Calculated properties

* Nb₃V₃Sn₂ (R32): DFT (r2SCAN) μ0M 0.21 T, spin polarization ratio at the Fermi level -45 %
* Cs₂NbVS₅ (Cm): DFT (r2SCAN) (remark: the magnetic order is undecided) magnetization M 0.22 μB/atom
* YHf₄Ir₅ (P4/mmm): DFT (r2SCAN) cell volume per atom 18.1 A^3/atom
* Co₂SbTe₂ (P6₃/mmc): r²SCAN+rVV10 N_3d(EF) of Co in states/(eV·Co atom) 0.73, N_5s(EF) of Sb in states/(eV·Sb atom) 0.018, N_5p(EF) of Sb in states/(eV·Sb atom) 0.20, N_5s(EF) of Te in states/(eV·Te atom) 0.022, N_5p(EF) of Te in states/(eV·Te atom) 0.34
* Co2ZnGa5 (P42/m): r²SCAN + spin-orbit coupling spin-only saturation magnetization μ₀M_s 0.08 T
* Er2O2Se (P-3m1), (10-10) surface, ending in half a plane of Se over ErO, from the bulk band edges: hybrid DFT (HSE06) (remark: 4f levels left out) surface electron affinity (EA) 3.00 eV
* CrAu₃ (Pm3̄m): DFT (PBEsol) bulk modulus B 157 GPa
* Mg2Ir5ZnB2 (P4/mbm): DFT (r2SCAN) Zn quadrupolar coupling constant CQ (absolute value) 3.79 MHz, Zn NQR frequency ν_NQR (highest line) 1.14 MHz, zz component of the B electric-field-gradient tensor in its principal axis system 0.44 ×10²¹ V/m², B quadrupolar coupling constant CQ (absolute value) 0.435 MHz, B NQR frequency ν_NQR (highest line) 0.219 MHz
* ordered Ga₀.₅Al₀.₅Ge₂As (R3m): hybrid DFT (HSE06) calculated Eg 1.00 eV
* Mn₂GaCr₃Se₈ (R3̄m): DFT (r2SCAN) average partial charge on manganese by Bader partitioning 1.14 e, average partial charge on gallium by Bader partitioning 1.15 e, average partial charge on chromium by Bader partitioning 1.28 e, average partial charge on selenium by Bader partitioning -0.91 e
* SrLaPd4In2 (P-6m2): DFT (r2SCAN) high-energy cut-off of the phonon spectrum 22 meV
* Ba₂RhIn (Cm): r²SCAN+rVV10 magnetization M 0.11 μB/atom
* MgTe₂O₅ (Pbcn), magnesium antisite on the tellurium site (MgTe): r²SCAN with HSE06 band edges (remark: further charges may be stable) PL FWHM (300 K, electron capture, initial charge -1) 0.59 eV
* AgAlTeSe (I2₁2₁2₁), holes: r²SCAN + spin-orbit coupling thermopower at 600 K for a doping level of 1e+18 cm⁻³ 662 μV K⁻¹, thermopower at 600 K for a doping level of 1e+19 cm⁻³ 466 μV K⁻¹, thermopower at 600 K for a doping level of 1e+20 cm⁻³ 283 μV K⁻¹, thermopower at 600 K for a doping level of 1e+21 cm⁻³ 133 μV K⁻¹
* CaMgN (C2/m): DFT (r2SCAN) cell volume per atom 20.2 A^3/atom
* Na4Sc3AlS8 (R-3m): DFT (r2SCAN) conduction-band density-of-states effective mass 0.85 m_e, conduction band effective density of states Nc at 300 K 2e+19 cm⁻³, energy difference between the first and second conduction bands 0.33 eV, mh 0.78 m_e, hole DOS mass mdh 1.8 m_e, effective valence band density of states (300 K) 6.3e+19 cm⁻³
* Ti₂InTe₄ (P2/m): DFT (PBEsol) calculated Eg 0.00 eV
* RbV₃F₉ (P6/mmm): r²SCAN+U Rb 4p electron count per atom (filled states) 6.0, band center ε_4p − EF of occupied Rb states -11.91 eV, V 3d electron count per atom (filled states) 3.1, band center ε_3d − EF of occupied V states -2.74 eV, F 2p electron count per atom (filled states) 5.7, band center ε_2p − EF of occupied F states -6.37 eV
* SiSe (R3m): r²SCAN+D4 cell volume per atom 21.2 A^3/atom
* Rb₂MgPaSe₄ (P2/m): r²SCAN+rVV10 magnitude of the Pa spin magnetic moment with spin-orbit coupling 0.89 μB
* EuAg₂Te₂ (P3̄m1): r²SCAN+rVV10 effective valence band density of states (300 K) 5.3e+19 cm⁻³, E(VB) − E(VB−1) in the spin channel of the valence-band maximum 0.00 eV, absolute energy difference between the majority- and minority-spin VBMs 1.13 eV
* CsRbSeO₃ (P3̄m1): DFT (r2SCAN) zz component of the O electric-field-gradient tensor in its principal axis system 13.4 ×10²¹ V/m², ηQ(O) 0.07, O quadrupolar coupling constant CQ (absolute value) 8.32 MHz, O NQR frequency ν_NQR (highest line) 2.49 MHz
* La₃InO₆ (Cmc2₁), magnesium substitutional on indium (MgIn), in the growth that favours it most: r²SCAN with HSE06 band edges defect formation energy at the valence band maximum (q = +1) 0.96 eV, defect formation energy at the valence band maximum (q = 0) 1.43 eV, defect formation energy at the valence band maximum (q = -1) 2.35 eV
* KNaPdS₂ (Cmc2₁), (010) slab, 16.5 Å film: HISS surface electron affinity (EA) 2.83 eV